{"formula": "TbFe4Al9Si6", "sg": "#137", "case": "Mössbauer signal from 57Fe nuclei", "xc": "r²SCAN", "average isomer shift relative to α-Fe [mm/s]": 0.13}